{"formula": "PdGeS", "sg": "Pca21", "xc": "HSE06 + spin-orbit coupling", "conductivity-to-relaxation-time ratio (undoped, c direction, 300 K) [×10¹⁸ per Ω m s]": 0.00038, "conductivity-to-relaxation-time ratio (undoped, c direction, 600 K) [×10¹⁸ per Ω m s]": 0.097, "conductivity-to-relaxation-time ratio (undoped, c direction, 900 K) [×10¹⁸ per Ω m s]": 0.80}
{"formula": "Ba2ZnBiP", "sg": "P21/m", "xc": "r2SCAN + spin-orbit coupling", "remark": "The undoped crystal's own electrons and holes change the coefficient by 10 μV/K or more up to 10¹⁸ per cm³ at 600 K and up to 10¹⁹ at 900 K, and the second set's often at heavier doping and lower temperature too. Those values hang on the gap, and on giving electrons and holes the same relaxation time. r2SCAN usually makes a gap too narrow. HSE06 gives these bands a gap of 0.64 eV", "σ/τ (undoped, 300 K) [×10¹⁸ per Ω m s]": 0.00079, "σ/τ (undoped, 600 K) [×10¹⁸ per Ω m s]": 0.13, "σ/τ (undoped, 900 K) [×10¹⁸ per Ω m s]": 0.91}
{"formula": "anti-La2O3-type Mg3Sb2", "xc": "r2SCAN + spin-orbit coupling", "remark": "The undoped crystal's own electrons and holes change the coefficient by 10 μV/K or more up to 10¹⁸ per cm³ at 600 K and up to 10¹⁹ at 900 K, and the second set's often at heavier doping and lower temperature too. Those values, of which some even have their sign reversed, hang on the gap, and on giving electrons and holes the same relaxation time. r2SCAN usually makes a gap too narrow. HSE06 gives these bands a gap of 0.48 eV", "σ/τ (undoped, 300 K) [×10¹⁸ per Ω m s]": 0.00024, "σ/τ (undoped, 600 K) [×10¹⁸ per Ω m s]": 0.072, "σ/τ (undoped, 900 K) [×10¹⁸ per Ω m s]": 0.62}
{"formula": "Mg2Al2Se5", "sg": "P-3m1", "xc": "r2SCAN + spin-orbit coupling", "σ/τ (undoped, 900 K) [×10¹⁸ per Ω m s]": 0.00013}